Computed values

Ca$_2$VN$_3$ in P-1, #2
functional: r2SCAN+rVV10
ρ: 3.45 g/cm3
energy relative to the most stable decomposition products: 77 meV per atom
E$_{coh}$: 5.35 eV per atom

YGe in Pnma
functional: PBE
ρ: 5.86 g/cm3
energy relative to the most stable decomposition products: -37 meV per atom
E$_{coh}$: 4.86 eV per atom
electronic density of states at the Fermi level N(E$_F$): 0.46 per eV per atom

LuNi$_4$BeSb in F-43m, #216
functional: r2SCAN
ρ: 8.43 g/cm3
E$_{coh}$: 3.96 eV per atom
electronic density of states at the Fermi level N(E$_F$): 0.898 per eV per atom

K$_2$CrCl$_4$ in Cmce, #64
functional: r2SCAN+rVV10
ρ: 2.43 g/cm3
energy relative to the most stable decomposition products: -2 meV per atom
E$_{coh}$: 3.50 eV per atom

Ti$_2$O$_3$(C$_2$O$_4$) in P2/m, #10
functional: r2SCAN+rVV10
ρ: 2.57 g/cm3
energy relative to the most stable decomposition products: 106 meV per atom
E$_{coh}$: 6.41 eV per atom

beta-SbO2 in C2/c
functional: r2SCAN
ρ: 6.61 g/cm3
energy relative to the most stable decomposition products: -85 meV per atom
E$_{coh}$: 4.24 eV per atom
measured: SbO2 (cervantite, Pna21): density = 6.64 g/cm³ (synthetic); SbO2 (phase not stated): cohesive energy = 4.1853 eV per atom (0 K)

Ca$_2$HoTaO$_6$ in P2$_1$/c, #14
functional: r2SCAN
ρ: 6.68 g/cm3
energy relative to the most stable decomposition products: -1 meV per atom

NdAuSb in P6$_3$/mmc, #194
functional: r2SCAN
ρ: 9.88 g/cm3
energy relative to the most stable decomposition products: 1 meV per atom
electronic density of states at the Fermi level N(E$_F$): 0.05 per eV per atom